First-principles data

## SnSbAsSe (R3m)
r2SCAN and r2SCAN+rVV10 results
remark: has imaginary modes
ion-clamped dielectric constant: 7.75
real part of the refractive index: 2.78
birefringence: 0.928
normal-incidence reflectivity from ε$_{∞}$: 0.222
electronic dipole polarizability: 23.4 Å³ per formula unit
highest longitudinal-optic (LO) polar mode frequency: 255 1/cm

## LaVO$_{4}$ (I4$_{1}$/a)
HSE06 results
ion-clamped dielectric constant: 4.22
real part of the refractive index: 2.05
birefringence: 0.058
normal-incidence reflectivity from ε$_{∞}$: 0.119
electronic dipole polarizability: 9.97 Å³ per formula unit